Computed values

Crystal, Symmetry, Method, Result
TiCoN2, "I-42d, #122", r2SCAN, average volume per atom 11.4 A^3/atom
MgZnTi2O6, R3, r2SCAN, electron effective mass 3.90 m₀
NbPtAl, Cmcm, r2SCAN, incompressibility 208 GPa
Ba8Sb5Te, I-4, r2SCAN+rVV10, zz component of the Te electric-field-gradient tensor in its principal axis system 4.60 ×10²¹ V/m²; ηQ(Te) 0.00
Ni2La3SrO8, "Amm2, #38", r2SCAN+U shifted to the HSE06 gap, "index of refraction along a at a wavelength of 589 nm 1.94; n (E ∥ b, λ = 589 nm) 1.86; c-axis refractive index at 589 nm 2.28"
Zn3Cs2GeP4, "C222, #21", r2SCAN+rVV10, modulus of the germanium nuclear quadrupole coupling e²Qq/h 9.79 MHz; highest zero-field quadrupole resonance frequency of the Ge nuclei 1.63 MHz; zz component of the P electric-field-gradient tensor in its principal axis system 6.00 ×10²¹ V/m²; ηQ(P) 0.06
Al5Ga2As5P2, "R3m, #160", HSE06, computed smallest valence-to-conduction band gap at the same k-point 2.131 eV; hole effective mass (harmonic mean over directions) 0.258 m₀
cubic platinum dibismuthide, -, r2SCAN+rVV10, E_f -0.27 eV/atom